At the PBE level, the copper nickel selenide Cu2NiSe3 (P-6m2) shows a volume of the unit cell (12 atoms) of 239.1 Å³.